First-principles data

DFT (PBE) predicts that BaCaV2O6 in P-6m2 has a unit cell volume of 131.4 Å³ and a number of formula units Z of 1. MACE-MPA-0 (machine-learned potential) predicts that monoclinic NaLiI$_2$O$_6$ in Pc has a unit-cell volume of 371.3 Å³ and a number of formula units Z of 2. PBE+D3(BJ) predicts that rhombohedral Hg$_2$AsF in R3m has a volume of the unit cell (hexagonal axes) of 302.2 Å³ and a number of formula units Z of 3. DFT (r2SCAN) gives hexagonal Lu$_2$Ni$_2$Br in P6$_3$/mmc a cell volume V of 208.9 Å³, a number of formula units Z of 2 and a volume per atom of 20.89 Å³. DFT (LDA) predicts that hexagonal TiGeC$_2$ in P6$_3$mc has a conventional cell volume of 97.38 Å³ and a number of formula units Z of 2. DFT (r2SCAN) gives TaMoPd10 in C2/m a cell volume V (Z = 2) of 360.6 Å³. r²SCAN+rVV10 predicts that orthorhombic K$_2$TiOF$_4$ in Pnma has a conventional cell volume of 460.5 Å³ and a number of atoms in the cell of 32. DFT (PBE) predicts that orthorhombic Nb$_2$CSi in Pmmn has a volume of the conventional unit cell (Z = 2) of 113.9 Å³ and a volume per atom of 14.24 Å³. PET-OMat-S (machine-learned potential) gives tetragonal B$_2$NP in P$\bar{4}$m2 a volume of the unit cell of 69.09 Å³, a number of formula units Z of 2 and a volume per atom of 8.636 Å³. DFT (PBEsol) predicts that hexagonal HfMoN$_2$ in P$\bar{6}$m2 has a unit-cell volume (Z = 1) of 49.35 Å³. DFT (r2SCAN) predicts that KRbRuS2Cl4 in I-4m2 has a conventional cell volume of 467.0 Å³ and a number of formula units Z of 2. DFT (r2SCAN) gives triclinic CuHg$_2$BSe$_3$S in P1 a unit cell volume of 173.3 Å³ and a number of formula units Z of 1. MACE-MPA-0 (machine-learned potential) gives rhombohedral Li$_2$TiWO$_6$ in R3 a unit cell volume (hexagonal axes) of 316.3 Å³, a number of formula units Z of 3 and a volume per atom of 10.54 Å³. PET-OMAD-S (machine-learned potential) gives monoclinic Cs$_2$BaMg$_2$S$_4$ in C2/m a unit cell volume (18 atoms) of 552.1 Å³. MACE-MPA-0 (machine-learned potential) gives rhombohedral GaInO$_3$ in R3c a unit cell volume (hexagonal axes) of 342.9 Å³ and a number of atoms in the cell of 30. EAM (force field) gives B2 NiAl in Pm-3m a volume of the unit cell (Z = 1) of 26.65 Å³. DFT (PBEsol) predicts that orthorhombic VRuNiPt in Pmmm has a unit-cell volume (Z = 1) of 51.18 Å³. DFT (PBEsol) predicts that trigonal In$_2$GaN$_3$ in P$\bar{3}$m1 has a cell volume V (Z = 1) of 69.08 Å³. MACE-MPA-0 (machine-learned potential) gives orthorhombic Fe$_5$Co$_3$Ni$_2$ in Cmmm (remark: doubtful: it relaxed to a cell whose proportions differ from the given one's by over 8%) a volume of the conventional unit cell (20 atoms) of 234.0 Å³. DFT (PBEsol) gives β-Ga$_2$Se$_3$ in Cc a unit cell volume (20 atoms) of 489.4 Å³. PW91 gives cubic La$_2$MnGa$_6$ in Fm$\bar{3}$m a cell volume of 744.0 Å³ and a number of formula units Z of 4. hybrid DFT (HSE06) gives tetragonal CoPd$_4$Ni$_2$Cu in P4mm (remark: doubtful: the cell isn't fully relaxed) a unit cell volume (8 atoms) of 110.2 Å³. HISS predicts that tetragonal Ga$_6$P$_2$As$_3$Sb in P$\bar{4}$m2 has a volume of the conventional unit cell (12 atoms) of 269.8 Å³. r²SCAN+U gives triclinic Li$_5$Fe$_3$O$_8$ in P1 a cell volume V (Z = 1) of 138.4 Å³. DFT (PBEsol) gives orthorhombic V$_2$Ni$_2$PtPd in Pmm2 a unit cell volume (Z = 1) of 75.44 Å³. r²SCAN+D3 predicts that orthorhombic Cs$_2$Hg$_3$S$_4$ in Ibam has a unit cell volume of 1054 Å³ and a number of atoms in the cell of 36. DFT (PBEsol) gives orthorhombic NaBF$_4$ a unit-cell volume (Z = 4) of 288.0 Å³ and a volume per atom of 12.00 Å³. PET-OMat-S (machine-learned potential) gives monoclinic WV$_2$N in C2/m a cell volume V of 95.58 Å³ and a number of formula units Z of 2. DFT (PBEsol) gives monoclinic Hg$_2$Ge$_2$PAs$_3$ in Pc a conventional cell volume of 390.7 Å³ and a number of formula units Z of 2. DFT (LDA) gives monoclinic Rb$_2$AuCuSe$_2$ in C2/m a conventional cell volume (Z = 2) of 373.6 Å³ and a volume per atom of 31.13 Å³. DFT (PBEsol) gives orthorhombic NbC in Immm (remark: doubtful: the cell isn't fully relaxed) a cell volume of 44.06 Å³ and a number of atoms in the cell of 4. EAM (force field) predicts that trigonal PdNi in P$\bar{3}$m1 has a cell volume (4 atoms) of 52.78 Å³.